DFT results

MoS2: monolayer MoS2 with 3 O added, structure 32a305 by PBEsol -> energy relative to the starting structure 0.61 eV
Si: the Si(001) surface with 1 Ga and 3 H added, structure 4d1b8b by PBEsol -> energy relative to the starting structure -0.70 eV